Task: estimate the r2SCAN with HSE06 band edges result for a lanthanum vacancy (V(La)) in La4Bi2O9 in P1 (1a site at (0.05, 0.68, 0.36)) (remark: further charges may be stable).
Answer: zero phonon line (electron capture at charge 0) 2.16 eV, relaxation energy (electron capture at charge 0) 1.18 eV, mean phonon energy (electron capture at charge 0) 69 meV, classical barrier to nonradiative capture (electron capture at charge 0) 0.20 eV, emission peak if radiative (electron capture at charge 0) 0.98 eV and emission width at 300 K (electron capture at charge 0) 0.72 eV

Q: What does r2SCAN with HSE06 band edges give for zirconium incorporated on the thulium sublattice (Zr(Tm)) in Tm4O4(BO3)Cl in P2_1/c (4e site (0.07, 0.62, 0.41))?
A: The zero phonon line (hole capture at charge 0) is 5.24 eV, the relaxation energy (hole capture at charge 0) is 1.14 eV, the mean phonon energy (hole capture at charge 0) is 65 meV, the lower bound on the Huang Rhys factor (hole capture at charge 0) is 17.6, the classical barrier to nonradiative capture (hole capture at charge 0) is 3.69 eV and the emission peak if radiative (hole capture at charge 0) is 4.10 eV.

Q: What does hybrid DFT (HSE06) give for Pt on Ti's site in rutile TiO2 in P42/mnm?
A: The zero phonon line (electron capture at charge +1) is 2.80 eV, the relaxation energy (electron capture at charge +1) is 0.73 eV, the mean phonon energy (electron capture at charge +1) is 85 meV, the lower bound on the Huang Rhys factor (electron capture at charge +1) is 8.6, the classical barrier to nonradiative capture (electron capture at charge +1) is 1.45 eV and the emission peak if radiative (electron capture at charge +1) is 2.06 eV.

Q: What does r2SCAN with HSE06 band edges give for interstitial H in BaGeTeO6 in P312?
A: The zero phonon line (hole capture at charge -1) is 3.94 eV, the relaxation energy (hole capture at charge -1) is 1.36 eV, the emission peak if radiative (hole capture at charge -1) is 2.58 eV and the emission width at 300 K (hole capture at charge -1) is 0.72 eV.

Q: What does r2SCAN+rVV10 with HSE06 band edges give for selenium on the zinc site (Se(Zn)) in ordered Cd0.5Zn0.5Se in P3m1 (remark: further charges may be stable)?
A: The zero phonon line (hole capture at charge -2) is 1.35 eV, the relaxation energy (hole capture at charge -2) is 0.53 eV, the emission peak if radiative (hole capture at charge -2) is 0.82 eV and the emission width at 300 K (hole capture at charge -2) is 0.39 eV.

Q: What does r2SCAN with HSE06 band edges give for a fluorine vacancy (V(F)) in rhombohedral lanthanum oxide fluoride?
A: The zero phonon line (hole capture at charge 0) is 4.28 eV.

Task: estimate the r2SCAN with HSE06 band edges result for interstitial O in BaGa4O7 in Pmn21 (remark: further charges may be stable).
Answer: zero phonon line (electron capture at charge -1) 2.41 eV, relaxation energy (electron capture at charge -1) 1.49 eV, mean phonon energy (electron capture at charge -1) 55 meV, lower bound on the Huang Rhys factor (electron capture at charge -1) 27.2, classical barrier to nonradiative capture (electron capture at charge -1) 0.14 eV and emission peak if radiative (electron capture at charge -1) 0.92 eV

Task: estimate the r2SCAN with HSE06 band edges result for chromium incorporated on the arsenic sublattice (Cr(As)) in SrAgAsO4 in Cmcm.
Answer: zero phonon line (hole capture at charge 0) 1.85 eV, relaxation energy (hole capture at charge 0) 0.80 eV, mean phonon energy (hole capture at charge 0) 73 meV, lower bound on the Huang Rhys factor (hole capture at charge 0) 11.0, classical barrier to nonradiative capture (hole capture at charge 0) 0.34 eV and emission peak if radiative (hole capture at charge 0) 1.05 eV

Task: estimate the hybrid DFT (HSE06) result for chlorine incorporated on the oxygen sublattice (Cl(O)) in tritin tetraoxide in P2_1/c (4e site (0.23, 0.68, 0.5)).
Answer: zero phonon line (hole capture at charge 0) 2.19 eV, relaxation energy (hole capture at charge 0) 0.44 eV, mean phonon energy (hole capture at charge 0) 38 meV, lower bound on the Huang Rhys factor (hole capture at charge 0) 11.7, classical barrier to nonradiative capture (hole capture at charge 0) 1.73 eV and emission peak if radiative (hole capture at charge 0) 1.75 eV

Q: What does r2SCAN+rVV10 with HSE06 band edges give for Dy on Na's site in Na3DyCl6 in P21/c (site 4e at 0.21 0.09 0.74)?
A: The zero phonon line (hole capture at charge +1) is 4.91 eV, the mean phonon energy (hole capture at charge +1) is 22 meV and the emission peak if radiative (hole capture at charge +1) is 3.38 eV.

Q: What does r2SCAN+rVV10 with HSE06 band edges give for selenium incorporated on the bromine sublattice (Se(Br)) in indium tribromide in R-3?
A: The zero phonon line (hole capture at charge -1) is 2.06 eV, the relaxation energy (hole capture at charge -1) is 0.52 eV, the mean phonon energy (hole capture at charge -1) is 23 meV, the lower bound on the Huang Rhys factor (hole capture at charge -1) is 22.9, the classical barrier to nonradiative capture (hole capture at charge -1) is 1.14 eV and the emission peak if radiative (hole capture at charge -1) is 1.54 eV.

Q: What does r2SCAN+rVV10 with HSE06 band edges give for interstitial As in InGa2As3 in Cc?
A: The zero phonon line (hole capture at charge 0) is 0.66 eV, the relaxation energy (hole capture at charge 0) is 0.49 eV, the mean phonon energy (hole capture at charge 0) is 11 meV, the lower bound on the Huang Rhys factor (hole capture at charge 0) is 44.3 and the classical barrier to nonradiative capture (hole capture at charge 0) is 0.02 eV.

Task: estimate the r2SCAN with HSE06 band edges result for nitrogen on the aluminum site (N(Al)) in Al5C3N in P6_3/mmc (4f site at (1/3, 2/3, 0.05)) (remark: further charges may be stable).
Answer: zero phonon line (hole capture at charge -3) 1.66 eV, relaxation energy (hole capture at charge -3) 0.57 eV, mean phonon energy (hole capture at charge -3) 68 meV, lower bound on the Huang Rhys factor (hole capture at charge -3) 8.4, classical barrier to nonradiative capture (hole capture at charge -3) 0.53 eV and emission peak if radiative (hole capture at charge -3) 1.10 eV

Task: estimate the r2SCAN+rVV10 with HSE06 band edges result for copper on the tantalum site (Cu(Ta)) in Rb2CuTaSe4 in Fddd.
Answer: zero phonon line (hole capture at charge -2) 2.12 eV, relaxation energy (hole capture at charge -2) 0.29 eV, mean phonon energy (hole capture at charge -2) 16 meV and lower bound on the Huang Rhys factor (hole capture at charge -2) 18.1

Q: What does r2SCAN+rVV10 with HSE06 band edges give for molybdenum incorporated on the niobium sublattice (Mo(Nb)) in Au3NbTe4 in P-43m?
A: The zero phonon line (electron capture at charge +1) is 0.85 eV, the relaxation energy (electron capture at charge +1) is 0.05 eV, the emission peak if radiative (electron capture at charge +1) is 0.79 eV and the emission width at 300 K (electron capture at charge +1) is 0.12 eV.

Q: What does r2SCAN with HSE06 band edges give for aluminum incorporated on the magnesium sublattice (Al(Mg)) in LiNbO3-type magnesium titanium trioxide in R3c (remark: further charges may be stable)?
A: The zero phonon line (hole capture at charge 0) is 4.24 eV, the relaxation energy (hole capture at charge 0) is 0.85 eV, the mean phonon energy (hole capture at charge 0) is 81 meV, the lower bound on the Huang Rhys factor (hole capture at charge 0) is 10.4, the classical barrier to nonradiative capture (hole capture at charge 0) is 3.39 eV and the emission peak if radiative (hole capture at charge 0) is 3.39 eV.